First-principles data

crystal; symmetry; theory; magnitude of C_Q(In) [MHz]; highest nuclear quadrupole resonance frequency of indium [MHz]
GdRhIn; P-62m, No. 189; DFT (r2SCAN); 45.1; 6.99